First-principles data

When Sc<sub>6</sub>IrO<sub>12</sub> (R-3, #148) is calculated with r2SCAN, the min ω<sub>opt</sub>(Γ) is 144 1/cm. When LiCd<sub>2</sub>AlTe<sub>4</sub> (Pmn2<sub>1</sub>, #31) is calculated with r²SCAN+rVV10, the min ω<sub>opt</sub>(Γ) is 29 1/cm and the maximum phonon frequency ω<sub>max</sub> is 342 1/cm.